DFT results

Ti3Mn8In (Cm, no. 8)
functional: r2SCAN meta-GGA
average Bader charge of Ti: 1.15 e
average Bader charge of Mn: -0.40 e
average Bader charge of In: -0.23 e